compound & space group & method & Curie–Weiss θ [K] \\
\hline
technetium(III) chloride & C2/m, #12 & r2SCAN+rVV10 & 489 \\
F6 Hg1 K1 Pd1 & C2, #5 & r2SCAN meta-GGA & 0.60 \\
Ag2TcI6 & R-3 & r2SCAN+rVV10 & -153 \\
Co2 Sc5 Zn1 & I4/mcm, #140 & r2SCAN meta-GGA & 25 \\
F4 Ni1 Rh1 & P-1, #2 & r2SCAN+U & -10 \\
Cu2 Gd1 O4 Y1 & P-3m1, #164 & r2SCAN meta-GGA & -27 \\
Ba4 Mo1 O12 Sn3 & I4/mmm, #139 & r2SCAN+U & -2.1 \\
Ba1 Fe2 N2 & Ibam, #72 & r2SCAN meta-GGA & -2310 \\
Ag1 O6 Ru1 Te1 & P-31c, #163 & r2SCAN meta-GGA & -268 \\
Cl8 In3 Na3 V1 & R-3m, #166 & r2SCAN+U+rVV10 & -1.7 \\
As2 N1 Sr4 & I4/mmm, #139 & r2SCAN meta-GGA & 310 \\
Cl2 F4 Rb2 Rh1 & I4/mmm, #139 & r2SCAN meta-GGA & -0.24 \\